Calculated properties

Within r2SCAN meta-GGA, a-Co65B25Ta10 (remark: a learned potential made the glass) is found to have a harmonic heat capacity (100 K) of 0.185 J/(g K), a harmonic heat capacity (150 K) of 0.259 J/(g K), a harmonic heat capacity (200 K) of 0.306 J/(g K), a harmonic heat capacity (250 K) of 0.336 J/(g K), a harmonic heat capacity (300 K) of 0.357 J/(g K) and a harmonic heat capacity (400 K) of 0.381 J/(g K).